{"formula": "GeHf2Sb", "sg": "P63/mmc", "xc": "r²SCAN", "absolute value of eQV_zz/h at the germanium nucleus [MHz]": 10.5, "highest pure quadrupole resonance frequency of germanium [MHz]": 1.76, "Sb-site Vzz [×10²¹ V/m²]": -2.51, "ηQ(Sb)": 0.00, "absolute value of eQV_zz/h at the antimony nucleus [MHz]": 32.9, "highest pure quadrupole resonance frequency of antimony [MHz]": 9.87}
{"formula": "SrMg2Ag4", "sg": "I4/mmm", "xc": "r²SCAN", "absolute value of eQV_zz/h at the magnesium nucleus [MHz]": 0.199, "highest pure quadrupole resonance frequency of magnesium [MHz]": 0.060, "Ag-site Vzz [×10²¹ V/m²]": 6.11, "ηQ(Ag)": 0.79}
{"formula": "AgGdRaSe3", "sg": "Cmcm", "xc": "r2SCAN+rVV10", "absolute value of eQV_zz/h at the gadolinium nucleus [MHz]": 154, "highest pure quadrupole resonance frequency of gadolinium [MHz]": 77.4}
{"formula": "Pd9ScV2", "sg": "P4/mmm", "xc": "r²SCAN", "absolute value of eQV_zz/h at the vanadium nucleus [MHz]": 2.34, "highest pure quadrupole resonance frequency of vanadium [MHz]": 0.501}
{"formula": "CsLiSO4", "sg": "P21/c", "xc": "r²SCAN", "absolute value of eQV_zz/h at the lithium nucleus [MHz]": 0.040, "highest pure quadrupole resonance frequency of lithium [MHz]": 0.022, "S-site Vzz [×10²¹ V/m²]": 0.186, "ηQ(S)": 0.48, "absolute value of eQV_zz/h at the sulfur nucleus [MHz]": 0.313, "highest pure quadrupole resonance frequency of sulfur [MHz]": 0.162}
{"formula": "Ca2RhSrY", "sg": "P4/mmm", "xc": "r²SCAN", "absolute value of eQV_zz/h at the calcium nucleus [MHz]": 4.69, "highest pure quadrupole resonance frequency of calcium [MHz]": 1.00, "Y-site Vzz [×10²¹ V/m²]": -9.04, "ηQ(Y)": 0.00, "Rh-site Vzz [×10²¹ V/m²]": 11.0, "ηQ(Rh)": 0.00}
{"formula": "C8H9NOS", "sg": "P-1", "xc": "r2SCAN+rVV10", "absolute value of eQV_zz/h at the nitrogen nucleus [MHz]": 3.81, "highest pure quadrupole resonance frequency of nitrogen [MHz]": 3.25, "S-site Vzz [×10²¹ V/m²]": 20.3, "ηQ(S)": 0.65, "absolute value of eQV_zz/h at the sulfur nucleus [MHz]": 34.1, "highest pure quadrupole resonance frequency of sulfur [MHz]": 18.2}
{"formula": "Ga2NiY6", "sg": "P-62m", "xc": "r²SCAN", "absolute value of eQV_zz/h at the gallium nucleus [MHz]": 41.7, "highest pure quadrupole resonance frequency of gallium [MHz]": 20.9}
{"formula": "LaSc2NiIr2Sn3", "sg": "Amm2", "xc": "r²SCAN", "absolute value of eQV_zz/h at the scandium nucleus [MHz]": 17.0, "highest pure quadrupole resonance frequency of scandium [MHz]": 3.65, "Ni-site Vzz [×10²¹ V/m²]": 4.39, "ηQ(Ni)": 0.12, "absolute value of eQV_zz/h at the nickel nucleus [MHz]": 17.2, "highest pure quadrupole resonance frequency of nickel [MHz]": 8.61}
{"formula": "KIn2CrCl6", "sg": "P21/c", "xc": "r2SCAN+U+rVV10", "absolute value of eQV_zz/h at the indium nucleus [MHz]": 30.6, "highest pure quadrupole resonance frequency of indium [MHz]": 4.77, "Cr-site Vzz [×10²¹ V/m²]": -0.93, "ηQ(Cr)": 0.46, "absolute value of eQV_zz/h at the chromium nucleus [MHz]": 3.37, "highest pure quadrupole resonance frequency of chromium [MHz]": 1.75}
{"formula": "Ba3CoMn2O9", "sg": "C2/m", "xc": "r2SCAN+U", "absolute value of eQV_zz/h at the manganese nucleus [MHz]": 4.19, "highest pure quadrupole resonance frequency of manganese [MHz]": 1.21}
{"formula": "C16H22ORu", "sg": "P-1", "xc": "r2SCAN+rVV10", "absolute value of eQV_zz/h at the oxygen nucleus [MHz]": 0.605, "highest pure quadrupole resonance frequency of oxygen [MHz]": 0.171}
{"formula": "TlAgRuF6", "sg": "C2", "xc": "r²SCAN", "absolute value of eQV_zz/h at the ruthenium nucleus [MHz]": 267, "highest pure quadrupole resonance frequency of ruthenium [MHz]": 79.9}
{"formula": "Br5FeRbSr", "sg": "C2/c", "xc": "r2SCAN+U+rVV10", "absolute value of eQV_zz/h at the strontium nucleus [MHz]": 43.9, "highest pure quadrupole resonance frequency of strontium [MHz]": 7.30, "Fe-site Vzz [×10²¹ V/m²]": 18.6, "ηQ(Fe)": 0.07}
{"formula": "Cu2LaNi", "sg": "Cmcm", "xc": "r²SCAN", "absolute value of eQV_zz/h at the nickel nucleus [MHz]": 32.2, "highest pure quadrupole resonance frequency of nickel [MHz]": 16.1, "Cu-site Vzz [×10²¹ V/m²]": 4.28, "ηQ(Cu)": 0.14, "absolute value of eQV_zz/h at the copper nucleus [MHz]": 22.8, "highest pure quadrupole resonance frequency of copper [MHz]": 11.4}
{"formula": "C16H12CoN6S2", "sg": "C2/c", "xc": "r2SCAN+rVV10", "absolute value of eQV_zz/h at the sulfur nucleus [MHz]": 35.5, "highest pure quadrupole resonance frequency of sulfur [MHz]": 17.8}
{"formula": "B2Co5Sc2Zn", "sg": "P4/mbm", "xc": "r²SCAN", "absolute value of eQV_zz/h at the zinc nucleus [MHz]": 4.78, "highest pure quadrupole resonance frequency of zinc [MHz]": 1.43, "B-site Vzz [×10²¹ V/m²]": 0.19, "ηQ(B)": 0.28, "absolute value of eQV_zz/h at the boron nucleus [MHz]": 0.190, "highest pure quadrupole resonance frequency of boron [MHz]": 0.096}
{"formula": "Mo4MnSiB2", "sg": "I4/mcm", "xc": "r²SCAN", "absolute value of eQV_zz/h at the boron nucleus [MHz]": 0.459, "highest pure quadrupole resonance frequency of boron [MHz]": 0.261}
{"formula": "AlCu2GaS4", "sg": "I-42m", "xc": "r²SCAN", "absolute value of eQV_zz/h at the gallium nucleus [MHz]": 6.31, "highest pure quadrupole resonance frequency of gallium [MHz]": 3.15, "Al-site Vzz [×10²¹ V/m²]": 0.45, "ηQ(Al)": 0.00, "absolute value of eQV_zz/h at the aluminum nucleus [MHz]": 1.61, "highest pure quadrupole resonance frequency of aluminum [MHz]": 0.482}
{"formula": "RbNa2AuO2", "sg": "Pnnm", "xc": "r²SCAN", "absolute value of eQV_zz/h at the sodium nucleus [MHz]": 6.96, "highest pure quadrupole resonance frequency of sodium [MHz]": 3.50, "O-site Vzz [×10²¹ V/m²]": 10.8, "ηQ(O)": 0.09, "absolute value of eQV_zz/h at the oxygen nucleus [MHz]": 6.71, "highest pure quadrupole resonance frequency of oxygen [MHz]": 2.01}
{"formula": "NbS8Ti3", "sg": "R-3m", "xc": "r2SCAN+rVV10", "absolute value of eQV_zz/h at the niobium nucleus [MHz]": 35.2, "highest pure quadrupole resonance frequency of niobium [MHz]": 5.87}
{"formula": "double perovskite Gd2MgO6Ti", "xc": "r²SCAN", "absolute value of eQV_zz/h at the magnesium nucleus [MHz]": 1.42, "highest pure quadrupole resonance frequency of magnesium [MHz]": 0.397, "Ti-site Vzz [×10²¹ V/m²]": 1.20, "ηQ(Ti)": 0.91, "absolute value of eQV_zz/h at the titanium nucleus [MHz]": 7.15, "highest pure quadrupole resonance frequency of titanium [MHz]": 1.40}
{"formula": "FeScSi2Zr", "sg": "C2/m", "xc": "r²SCAN", "absolute value of eQV_zz/h at the zirconium nucleus [MHz]": 16.5, "highest pure quadrupole resonance frequency of zirconium [MHz]": 4.52, "Fe-site Vzz [×10²¹ V/m²]": -2.39, "ηQ(Fe)": 0.81}
{"formula": "Au4HfV", "sg": "P4/mmm", "xc": "r²SCAN", "absolute value of eQV_zz/h at the vanadium nucleus [MHz]": 1.80, "highest pure quadrupole resonance frequency of vanadium [MHz]": 0.378}
{"formula": "C8H20AuClN4O2", "sg": "C2/c", "xc": "r2SCAN+rVV10", "absolute value of eQV_zz/h at the chlorine nucleus [MHz]": 5.32, "highest pure quadrupole resonance frequency of chlorine [MHz]": 2.94}
{"formula": "InNaSe4Sn", "sg": "I-4", "xc": "r2SCAN+rVV10", "absolute value of eQV_zz/h at the indium nucleus [MHz]": 56.2, "highest pure quadrupole resonance frequency of indium [MHz]": 9.37, "Sn-site Vzz [×10²¹ V/m²]": 9.04, "ηQ(Sn)": 0.00, "Se-site Vzz [×10²¹ V/m²]": -29.1, "ηQ(Se)": 0.82}
{"formula": "AsK2PZn2", "sg": "P-6m2", "xc": "r2SCAN+rVV10", "absolute value of eQV_zz/h at the arsenic nucleus [MHz]": 23.7, "highest pure quadrupole resonance frequency of arsenic [MHz]": 11.9, "P-site Vzz [×10²¹ V/m²]": -2.74, "ηQ(P)": 0.00}
{"formula": "Al3MgZn", "sg": "P21/m", "xc": "r²SCAN", "absolute value of eQV_zz/h at the zinc nucleus [MHz]": 5.36, "highest pure quadrupole resonance frequency of zinc [MHz]": 1.46}
{"formula": "MnS5Sr2Zr", "sg": "Cmc21", "xc": "r²SCAN", "absolute value of eQV_zz/h at the zirconium nucleus [MHz]": 29.2, "highest pure quadrupole resonance frequency of zirconium [MHz]": 8.44}
{"formula": "double perovskite O6SbScSr2", "sg": "P21/c", "xc": "r²SCAN", "absolute value of eQV_zz/h at the scandium nucleus [MHz]": 1.43, "highest pure quadrupole resonance frequency of scandium [MHz]": 0.286, "Sb-site Vzz [×10²¹ V/m²]": 0.48, "ηQ(Sb)": 0.44, "absolute value of eQV_zz/h at the antimony nucleus [MHz]": 6.28, "highest pure quadrupole resonance frequency of antimony [MHz]": 1.82}
{"formula": "AlCsP2S6Se", "sg": "C2", "xc": "r2SCAN+rVV10", "absolute value of eQV_zz/h at the aluminum nucleus [MHz]": 2.14, "highest pure quadrupole resonance frequency of aluminum [MHz]": 0.629, "P-site Vzz [×10²¹ V/m²]": 2.25, "ηQ(P)": 0.27, "Se-site Vzz [×10²¹ V/m²]": -48.7, "ηQ(Se)": 0.44}
{"formula": "beta-As2Co2O7", "xc": "r2SCAN+U", "absolute value of eQV_zz/h at the arsenic nucleus [MHz]": 119, "highest pure quadrupole resonance frequency of arsenic [MHz]": 59.6}